CaP2N4 [Cc, monoclinic] (T/K = 300) was studied in DFT-r2SCAN, where its phonon thermal conductivity (κph) equals 7.1 W/m-K, its phonon thermal conductivity of the isotopically pure crystal equals 7.1 W/m-K, its polycrystalline lattice thermal conductivity (100 nm grain size) equals 5.0 W/m-K, its lattice heat diffusivity equals 3.4 mm²/s, its heat capacity at constant volume (Cv) equals 2.10 MJ/(m³ K) and its heat-capacity-weighted relative anharmonic linewidth (% of phonon frequency) equals 1.2.
GdCd4O(BO3)3 [Cm, monoclinic] was studied in DFT-r2SCAN, where its n(B 2p) per atom summed over filled states equals 1.1, its occupied B 2p band centre relative to the VBM equals -4.57 eV, its n(O 2p) per atom summed over filled states equals 5.1 and its occupied O 2p band centre relative to the VBM equals -2.79 eV.
Sc2Rh5AlB2 [P4/mbm, tetragonal] was studied in DFT-r2SCAN, where its avg. Bader vol. (Sc) equals 9.7 Å^3, its avg. Bader vol. (Rh) equals 18.0 Å^3, its avg. Bader vol. (Al) equals 6.3 Å^3 and its avg. Bader vol. (B) equals 7.4 Å^3.
Within r²SCAN with HSE06 band edges, hydrogen at an interstitial site (H_i) in Cu3PSe2S2 [Pmn21, orthorhombic] (Δμ at the growth limit of lowest defect ΔHf) is found to have a defect formation energy E^f for a mid-gap Fermi level of 1.71 eV.
The (110) facet of ScCuAu [I4mm, tetragonal] (top layer ScCuAu, then ScCuAu) was studied in DFT-r2SCAN, where its surface energy per unit area equals 1.27 J/m^2.
The (100) facet of Ca6Y4CoNi15GaSi3 [P-1, triclinic] was studied in RPBE, where its non-dissociative N2 adsorption energy with the RPBE functional equals -1.42 eV.
A nitrogen-on-oxygen antisite defect (N_O) in SrMgP3O2N5 [P21/c, monoclinic] (Wyckoff position 4e at (0.21, 0.09, 0.13)) was studied in r²SCAN with HSE06 band edges, where its zero-phonon line for electron capture in charge state 0 equals 4.51 eV, its reorganisation energy λ for electron capture by a centre of charge 0 equals 1.09 eV, its ⟨ħω⟩ (e⁻ capture, initial q = 0) equals 82 meV, its lower bound on the Huang–Rhys factor S for electron capture in charge state 0 equals 13.3, its classical ΔEb for nonradiative electron capture at charge 0 equals 2.68 eV and its PL peak position for radiative electron capture by the 0 charge state equals 3.42 eV.
Experimentally, Sb2S3 (Pnma) has a Debye temperature of 310 K (orthorhombic). Within r²SCAN+rVV10, stibnite antimony sulfide [Pnma, orthorhombic] is found to have a speed of sound for longitudinal waves of 3.34 km s⁻¹, a transverse sound speed cT of 1.92 km s⁻¹ and a Debye temp. of 209 K.
Zr2TcTl [P4/mmm, tetragonal] was studied in DFT-r2SCAN, where its Zr 4d contribution to N(EF) in states per eV per Zr atom equals 0.44, its Tc 4d contribution to N(EF) in states per eV per Tc atom equals 0.19, its Tl 6s contribution to N(EF) in states per eV per Tl atom equals 0.023 and its Tl 6p contribution to N(EF) in states per eV per Tl atom equals 0.18.
C20H34N2NiO4P2S4 [P-1, triclinic] was studied in r²SCAN+rVV10, where its effective mass mn* for electrons 3° away from the a axis equals 12 m_e.
Within DFT-r2SCAN, Hf4GaSi3 [Pmm2, orthorhombic] is found to have a ΔEf of -0.80 eV atom⁻¹.
Titanium replacing tungsten (Ti_W) (site 1 of 2) in Ta3W2Mo2P7 [P3m1, trigonal] (1 of 6 replaced) was studied in r²SCAN+rVV10, where its ΔE_sub equals -1.86 eV.
Within r²SCAN+rVV10, Cs2Rb3NaCl6 [C2/m, monoclinic] is found to have a volume of 35.0 A^3/atom.
Within r²SCAN+rVV10, Ba6PdSe5 [C2/m, monoclinic] (T/K = 600) is found to have a cubic force at classical thermal amplitudes (% of harmonic) of 29 and a 4ph percentage of the scattering rate of heat-carrying modes of 19.
Within r²SCAN with HSE06 band edges, fluorine replacing sulfur (F_S) in cuprous sulfide [P43212, tetragonal] (Δμ at the growth limit of lowest defect ΔHf) (remark: further charges may be stable) is found to have a formation energy in the +1 charge state with the Fermi level at the valence band maximum of 0.74 eV, a formation energy in the 0 charge state with the Fermi level at the valence band maximum of 1.94 eV and a formation energy in the -1 charge state with the Fermi level at the valence band maximum of 3.04 eV.
Within r²SCAN+rVV10, the (10-1) surface of Rb3Ge2Br7 [P21/c] is found to have a surface energy per unit area of 0.23 J/m^2.
CuTa2F12 [P-1, triclinic] was studied in r²SCAN+U+rVV10, where its energy above the convex hull equals 0.0 meV/atom, its crystallographic density Dx equals 5.55 g/cm^3 and its energy of formation including the spin-orbit interaction equals -3.167 eV atom⁻¹.
MnTi2Te6 [P-3m1, trigonal] was studied in r²SCAN+rVV10, where its magnitude of ms(Mn) with SOC equals 3.55 Bohr magnetons and its net spin magnetic moment including spin–orbit interaction equals 3.26 μB per formula unit.
Within DFT-r2SCAN, Ca2Cu3AuGe4 [P-4m2, tetragonal] is found to have a density of states at the Fermi level of 0.35 per eV per atom.
Ba2MnS3 [Pnma, orthorhombic] was studied in r²SCAN+rVV10, where its bulk modulus B0 equals 48 GPa.
Bi3O2(PO4)2 [P-1, triclinic] was studied in DFT-HSE06, where its calculated single-spin-channel band gap equals 5.01 eV.
Within r²SCAN with HSE06 band edges, interstitial Fe in α-AlF3 [R-3c] (in the growth that favours it most) is found to have a defect formation energy E^f for a mid-gap Fermi level of 2.85 eV.
Within DFT-r2SCAN, Hf2ZrN [Cmmm] is found to have an imaginary part of the interband dielectric function at 0.5 eV of 41, an imaginary part of the interband dielectric function at 0.75 eV of 24, an imaginary part of the interband dielectric function at 1 eV of 19, an imaginary part of the interband dielectric function at 1.25 eV of 23, an imaginary part of the interband dielectric function at 1.5 eV of 26 and an imaginary part of the interband dielectric function at 2 eV of 22.
Within DFT-r2SCAN, La2Rh4IrB4 [Fmmm, orthorhombic] is found to have a mean atoms-in-molecules (AIM) charge on La of 1.57 e, a mean atoms-in-molecules (AIM) charge on Rh of -0.44 e, a mean atoms-in-molecules (AIM) charge on Ir of -0.85 e and a mean atoms-in-molecules (AIM) charge on B of -0.13 e.
Within r²SCAN+U, PbFeO4 [P2/c] is found to have a separation of the two highest valence bands in the VBM spin channel of 0.17 eV.
Nitrogen replacing sulfur (N_S) in Ge2S3 [Pnma, orthorhombic] (multiplicity 4, Wyckoff letter c, fractional position 0.27, 0.25, 0.71) was studied in DFT-HSE06, where its transition level (+/−) above Ev equals 0.26 eV and its transition level (+/−) below Ec equals 0.73 eV.
BaAu6Ge3 [R3, rhombohedral] was studied in DFT-r2SCAN, where its ΔEf equals -0.19 eV atom⁻¹.
MgPuBr4 [P2/m, monoclinic] was studied in r²SCAN+rVV10, where its hole effective mass along the b axis equals 3.5 m_e.
Experimentally, Al on Ge has a Schottky barrier for electrons of 0.48 eV (single crystal, cleaved surface, few samples) and a Schottky barrier for holes of 0.18 eV (Fermi level above valence maximum at interface, from Schottky barrier data). Within r²SCAN with HSE06 band edges, an Al/Ge (100) Schottky junction (remark: this method failed a lab check: a barrier's change between two contacts on one III–V crystal; this method failed a lab check: a barrier's change between two nitrides or other such compounds on Si or Ge) is found to have a Schottky barrier height for electrons of 0.609 eV and a Schottky barrier height for holes of 0.0437 eV.
Ca2Au6Ge [Fm-3m] was studied in DFT-r2SCAN, where its Ca 3d contribution to N(EF) in states per eV per Ca atom equals 0.28, its Au 5d contribution to N(EF) in states per eV per Au atom equals 0.077, its Ge 4s contribution to N(EF) in states per eV per Ge atom equals 0.10 and its Ge 4p contribution to N(EF) in states per eV per Ge atom equals 0.44.
Li2NiPdCd2In2 [P-4m2] was studied in DFT-r2SCAN, where its ħω_p (intraband, unscreened) equals 7.13 eV, its lowest of the three principal unscreened plasma energies equals 6.72 eV, its lowest plasmon frequency equals 11.41 eV, its −ε′/ε″ (633 nm) equals 0.40, its solar absorptance of an opaque sample equals 30 % and its visible light transmittance of a 10 nm film equals 33 %.
CoGeTeO6 [P-31c, trigonal] was studied in r²SCAN+U, where its Vzz(Co) equals 8.89 ×10²¹ V/m², its EFG asymmetry (Co) equals 0.00, its absolute value of eQV_zz/h at the cobalt nucleus equals 90.3 MHz, its Co NQR frequency ν_NQR (highest line) equals 19.3 MHz, its Vzz(Ge) equals 2.32 ×10²¹ V/m² and its EFG asymmetry (Ge) equals 0.00.